Calculated properties

crystal	symmetry	case	functional	remark	electron-phonon coupling constant λ
rock-salt lanthanum monotelluride	#225	under 4.5 GPa pressure	DFT (r2SCAN)	doubtful	0.461